PBEsol run on indium monobismuthide (InBi) (P4/nmm, tetragonal) finished: density of states within about 0.4 eV of the Fermi level = 0.356 states/eV per atom
r²SCAN+rVV10 run on Ba₆N₃Br₂Cl (C2/m, monoclinic) finished: quadrupole coupling size (Cl) = 3.92 MHz, highest NQR line (Cl) = 1.96 MHz